Computed values

Q: What does r2SCAN+rVV10 give for a (60-1) slab of monoclinic barium gallium nitride (Ba19Ga9N9) in #12?
A: The γ_surf is 0.63 J m⁻².

Q: What does r2SCAN meta-GGA give for the (011) surface of Ca5CdWO6F6 in P1?
A: The γ_surf is 0.79 J m⁻².

Q: What does r2SCAN+D3(BJ) give for the (010) surface of SrYAgSTe2 in Cmcm (7.1 Å film) (remark: doubtful: it includes the strain energy of another functional's geometry)?
A: The γ_surf is 0.67 J m⁻².

Q: What does rMS-RPBEl give for a (11-20) slab of trigonal CaAu2AgAl2 intermetallic in #164 (4.4 Å slab) (remark: doubtful: it includes the strain energy of another functional's geometry)?
A: The γ_surf is 0.99 J m⁻².

Task: estimate the r2SCAN+rVV10 result for a (100) slab of spinel magnesium thioindate.
Answer: γ_surf 0.63 J m⁻²

Task: estimate the r2SCAN+rVV10 result for a (111) slab of orthorhombic Pb5Bi3 intermetallic in #38.
Answer: γ_surf 0.41 J m⁻²

Task: estimate the r2SCAN meta-GGA result for the (110) surface of MgScZrIr in F-43m (14.1 Å film) (remark: doubtful: the cells may differ in a second way, such as a distortion that only some of them made, so their differences needn't come from the stated change).
Answer: γ_surf 1.00 J m⁻²

Q: What does r2SCAN meta-GGA give for a (001) slab of orthorhombic TiTaMo2 intermetallic in #63 (9.0 Å slab)?
A: The γ_surf is 2.48 J m⁻².

Q: What does r2SCAN meta-GGA give for the (100) surface of RaMo3O10 in P21/c?
A: The γ_surf is 0.22 J m⁻².

Q: What does r2SCAN+rVV10 give for the (001) surface of AgIn3P2Te2 in P-4m2?
A: The γ_surf is 0.34 J m⁻².

Q: What does r2SCAN meta-GGA give for a (110) slab of cubic scandium gallium carbide (Sc3GaC) in #221?
A: The γ_surf is 1.73 J m⁻².

Task: estimate the r2SCAN meta-GGA result for a (311) slab of cubic Ti6PtIn intermetallic in #225.
Answer: γ_surf 1.89 J m⁻²

Task: estimate the r2SCAN+rVV10 result for a (010) slab of monoclinic Ir2Sb2TeS in #4.
Answer: γ_surf 0.99 J m⁻²

Task: estimate the r2SCAN+rVV10 result for a (20-1) slab of monoclinic aluminum telluride (Al2Te5) in #12 (outermost layer Te, subsurface Te and Al).
Answer: γ_surf 0.14 J m⁻²

Q: What does AM05 give for a (11-20) slab of rhombohedral Rb2O (rubidium(I) oxide) in #166 (4.2 Å slab) (remark: doubtful: the cells may differ in a second way, such as a distortion that only some of them made, so their differences needn't come from the stated change)?
A: The γ_surf is 0.16 J m⁻².

Task: estimate the vdW-DF3-opt2 result for a (100) slab of tetragonal Zr2AgAl2 intermetallic in #127 (16.6 Å slab) (remark: doubtful: it includes the strain energy of another functional's geometry).
Answer: γ_surf 1.99 J m⁻²

Q: What does MACE-MPA-0 (machine-learned potential) give for a (010) slab of monoclinic copper bismuth oxide (CuBiO2) in #12 (3.6 Å slab)?
A: The γ_surf is 0.19 J m⁻².

Q: What does DFT (PBEsol) give for a (110) slab of cubic MgInBi intermetallic in #216 (9.9 Å slab)?
A: The γ_surf is 0.52 J m⁻².

Q: What does r2SCAN meta-GGA give for the (311) surface of Sc6Al2O in Fm-3m?
A: The γ_surf is 1.46 J m⁻².

Task: estimate the AM05 result for a (10-10) slab of trigonal PtCu4Ga intermetallic in #164 (7.2 Å slab) (remark: doubtful: it includes the strain energy of another functional's geometry).
Answer: γ_surf 1.53 J m⁻²

Q: What does r2SCAN meta-GGA give for the (131) surface of Mg3V2O8 in Cmce?
A: The γ_surf is 0.96 J m⁻².

Task: estimate the r2SCAN+rVV10 result for a (0001) slab of trigonal NiGa2S4 (nickel thiogallate) in #164.
Answer: γ_surf 0.13 J m⁻²

Task: estimate the r2SCAN meta-GGA result for a (001) slab of monoclinic Cs3Sc(BO3)2 in #4.
Answer: γ_surf 0.19 J m⁻²

Task: estimate the r2SCAN meta-GGA result for the (190) surface of InAl2N3 in Cmc21.
Answer: γ_surf 2.02 J m⁻²